Q: What does r2SCAN+rVV10 give for GeO2 (P-3m1)?
A: The magnetic moment is 0.00 μB per formula unit.